Calculations on CoNiB<sub>2</sub> (P2<sub>1</sub>/m) with SevenNet-l3i5 (machine-learned potential) yield a unit cell volume of 63.71 Å³ and a number of formula units Z of 2.

Calculations on Cu<sub>6</sub>ZnSi (P-6m2) with r²SCAN yield a unit cell volume (8 atoms) of 93.76 Å³ and a volume per atom of 11.72 Å³.

Calculations on FeI4 (Cmmm) with rVV10 yield a unit cell volume of 332.2 Å³ and a number of formula units Z of 2.

With HSE, we obtain for Cs<sub>2</sub>AuCdI (P4/nmm) a unit cell volume of 490.2 Å³, a number of atoms in the cell of 10 and a volume per atom of 49.02 Å³.

Calculations on HfTa<sub>2</sub>C<sub>3</sub> (Immm) with GGA-PBE yield a unit cell volume (Z = 2) of 139.2 Å³.

Calculations on Na<sub>6</sub>VO<sub>4</sub>(O<sub>2</sub>)<sub>2</sub> (P2<sub>1</sub>/m) with HSE yield a unit cell volume (Z = 2) of 428.1 Å³.

Calculations on NbW<sub>4</sub> (I4/m) with HISS yield a unit cell volume of 160.6 Å³ and a number of formula units Z of 2.

Calculations on In4AlP3As2 (I-4m2) with AM05 yield a unit cell volume (20 atoms) of 519.2 Å³ and a volume per atom of 25.96 Å³.

With r²SCAN, we obtain for LiBaVO4 (Cc) a unit cell volume of 423.1 Å³ and a number of atoms in the cell of 28.

Calculations on CdZrN<sub>2</sub> (P3m1) with BLYP yield a unit cell volume of 58.91 Å³ and a number of formula units Z of 1.

With r²SCAN+U, we obtain for BaGaWO<sub>5</sub> (C2/c) a unit cell volume (32 atoms) of 459.8 Å³.

With OFR2, we obtain for Sc<sub>2</sub>N<sub>3</sub> (P-3m1) a unit cell volume (5 atoms) of 57.58 Å³ and a volume per atom of 11.52 Å³.

With GGA-PBEsol, we obtain for Mg2PCl (P-6m2) a unit cell volume (4 atoms) of 89.79 Å³.

Calculations on YBaCuFeO<sub>5</sub> (P4mm) with PET-OMat-S (machine-learned potential) (remark: not the ground state) yield a unit cell volume of 121.4 Å³ and a number of atoms in the cell of 9.

With r²SCAN+rVV10, we obtain for SrGeOS<sub>2</sub> (P2<sub>1</sub>2<sub>1</sub>2<sub>1</sub>) a unit cell volume of 451.2 Å³ and a number of formula units Z of 4.

Calculations on IrNi<sub>3</sub>Ge<sub>2</sub>Si<sub>2</sub> (Amm2) with r²SCAN yield a unit cell volume (16 atoms) of 204.7 Å³.